1. monoclinic FeCoPdNi in Pm: DFT (PBEsol) unit cell volume (Z = 3) 141.6 Å³, volume per atom 11.80 Å³
2. rhombohedral Ca2Ag3Ga in R-3m: DFT-LDA unit cell volume (hexagonal axes, 18 atoms) 357.2 Å³
3. triclinic Sr8Bi3SbO18 in P-1: r2SCAN meta-GGA unit cell volume (Z = 2) 910.2 Å³
4. rhombohedral Pd3Te2 in R32: DFT (PBEsol) unit cell volume (hexagonal axes) 311.8 Å³, number of atoms in the cell 15
5. Mo(PO4)2 in P-3m1: r2SCAN+rVV10 unit cell volume 128.9 Å³, number of formula units Z 1, volume per atom 11.72 Å³
6. hexagonal Ho2In in P63/mmc: r2SCAN meta-GGA unit cell volume 164.5 Å³, number of formula units Z 2
7. ZnSiAs2 in Pna21: r2SCAN meta-GGA unit cell volume 343.7 Å³, number of atoms in the cell 16
8. tetragonal MgScMn2Al in I-4m2: PET-OMat-S (machine-learned potential) unit cell volume (Z = 2) 171.1 Å³
9. GaSiCN in P3m1: HSE06 hybrid DFT unit cell volume (4 atoms) 42.96 Å³
10. MnZr3O in Cmcm: DFT (PBEsol) unit cell volume 313.7 Å³, number of formula units Z 4
11. trigonal Zr2SSe2Te in P3m1: optB86b-vdW unit cell volume (6 atoms) 156.2 Å³, volume per atom 26.03 Å³
12. tetragonal RuPtGa2 in P4/mmm: DFT (PBEsol) unit cell volume (4 atoms) 55.59 Å³, volume per atom 13.90 Å³
13. B7NP6 in I-4m2: DFT (PBEsol) unit cell volume (Z = 2) 299.6 Å³
14. monoclinic CuNiV4O12 in C2: r2SCAN+U unit cell volume (Z = 2) 470.9 Å³, volume per atom 13.08 Å³
15. KNa3Ga4Te8 in C2: r2SCAN+rVV10 unit cell volume 1036 Å³, number of formula units Z 2
16. tetragonal MgN2 in I4/mmm: r2SCAN meta-GGA unit cell volume (Z = 2) 58.48 Å³
17. tetragonal VFeNiSi in I-4m2: DFT (PBE) unit cell volume 91.96 Å³, number of formula units Z 2, volume per atom 11.50 Å³
18. monoclinic Tl3Bi2SbSe6 in C2/m: r2SCAN+rVV10 unit cell volume 696.7 Å³, number of formula units Z 2, volume per atom 29.03 Å³
19. L12 Mn3Ir: r2SCAN meta-GGA unit cell volume (Z = 1) 55.60 Å³
20. Hf3FeCu in Fmmm: PET-OMat-S (machine-learned potential) unit cell volume 728.7 Å³, number of atoms in the cell 40, volume per atom 18.22 Å³
21. tetragonal vanadium dioxide in I-4: r2SCAN+U unit cell volume 273.8 Å³, number of atoms in the cell 12
22. Zr2InS3 in P-3m1: DFT (PBE) unit cell volume (6 atoms) 132.4 Å³
23. monoclinic InAl2GaPSb3 in Cm: DFT (PBEsol) unit cell volume 445.5 Å³, number of atoms in the cell 16
24. monoclinic titanium dioxide in C2/m: r2SCAN+rVV10+SOC unit cell volume (18 atoms) 208.4 Å³
25. InLaAu2Zn2 in C2/m: DFT-LDA unit cell volume 237.4 Å³, number of formula units Z 2, volume per atom 19.78 Å³
26. tetragonal Pb2Ir2O5 in P4/mmm: DFT (PBE) (remark: doubtful) unit cell volume 128.2 Å³, number of atoms in the cell 9, volume per atom 14.25 Å³
27. monoclinic Nb2WRe5N12 in Cm: r2SCAN meta-GGA unit cell volume (40 atoms) 440.0 Å³, volume per atom 11.00 Å³
28. orthorhombic MgZrN2 in Pnma: r2SCAN+D3(BJ)-ATM unit cell volume (16 atoms) 210.8 Å³
29. monoclinic CdI in P21/m: r2SCAN+D4 unit cell volume (Z = 4) 313.2 Å³, volume per atom 39.15 Å³
30. rhombohedral In4Al3Sb7 in R3m: r2SCAN meta-GGA unit cell volume (hexagonal axes) 1372 Å³, number of atoms in the cell 42, volume per atom 32.66 Å³
31. cubic cesium bismuthide in Fm-3m: PBE+D3(BJ) unit cell volume 795.3 Å³, number of atoms in the cell 16
32. hexagonal NaNbS2 in P63/mmc: PET-OMAD-S (machine-learned potential) unit cell volume (8 atoms) 140.3 Å³, volume per atom 17.54 Å³